Simulation summary

[r2SCAN+rVV10] TiS2 in R-3m, neutral vacancy on the S sublattice, under sulfur-rich conditions: unrelaxed formation energy = 3.21 eV, change of net moment = 0.0 μB
[r2SCAN+rVV10] shcherbinaite (V2O5), neutral vacancy on the vanadium sublattice, under vanadium-rich conditions: unrelaxed formation energy = 16.37 eV, change of net moment = 1 μB
[r2SCAN] DyAgPb in P6_3mc, neutral vacancy on the Pb sublattice, under lead-rich conditions (remark: ends as Ag on Pb's site beside a vacancy of Ag): unrelaxed formation energy = 3.10 eV, change of net moment without 4f moments = 0.0 μB
[r2SCAN+rVV10] Ta2NiS5 in Cmcm, neutral vacancy on the Ni sublattice, under nickel-rich conditions: unrelaxed formation energy = 1.38 eV, change of net moment = 0.0 μB
[r2SCAN+rVV10] SbTe in P-3m1, neutral vacancy on the Te sublattice, 2d position, fractional coordinates 1/3, 2/3, 0.06, tellurium-rich environment: unrelaxed formation energy = 1.71 eV, change of net moment = 0.0 μB
[r2SCAN] YMgZn in P-62m, neutral vacancy on the Zn sublattice, lattice site 1a (0 0 0), μ_Zn at the Zn-rich limit: unrelaxed formation energy = 1.31 eV
[r2SCAN] Ti7NbN8 in Fm-3m, neutral vacancy on the N sublattice, Wyckoff position 24e at (0.25, 0, 0), N-rich limit: unrelaxed formation energy = 2.95 eV, change of net moment = 0.0 μB
[r2SCAN] Sr2InTaO6 in P21/c, neutral Ta vacancy, Ta-rich: unrelaxed formation energy = 19.88 eV, change of net moment = 1 μB
[r2SCAN] α-Ga4GeO8, neutral vacancy on the O sublattice, 4i, frac. coords. 0.11 0 0.7, μ_O at the O-rich limit: unrelaxed formation energy = 5.05 eV, change of net moment = 0.0 μB
[r2SCAN] CuZn2AlS4 in I-42m, neutral Cu vacancy, Cu-rich: unrelaxed formation energy = 1.10 eV
[r2SCAN+rVV10] m-TaS3, neutral vacancy on the Ta sublattice, Wyckoff position 2e at (0.34, 0.25, 0.04), Ta-rich limit: unrelaxed formation energy = 5.54 eV
[r2SCAN+rVV10] K3InP2 in Ibam, neutral vacancy on the K sublattice, lattice site 4a (0 0 0.25), μ_K at the K-rich limit: unrelaxed formation energy = 2.09 eV, change of net moment = 1 μB
[r2SCAN] Y10IrAl3 in P6_3/mmc, neutral vacancy on the Y sublattice, lattice site 2a (0 0 0), μ_Y at the Y-rich limit: unrelaxed formation energy = 1.46 eV, change of net moment = 0.0 μB
[r2SCAN] NiAs-type RhBi, neutral vacancy on the Bi sublattice, under bismuth-rich conditions: unrelaxed formation energy = 2.74 eV
[r2SCAN] Hf2TiO6 in P42/mnm, neutral O vacancy, site 4f at 0.3 0.3 0, O-rich: unrelaxed formation energy = 6.99 eV, change of net moment = 2 μB
[r2SCAN] La2CrO6 in C2/c, neutral O vacancy, site 8f at 0.0 0.24 0.41, O-rich: unrelaxed formation energy = 4.29 eV, change of net moment = 2 μB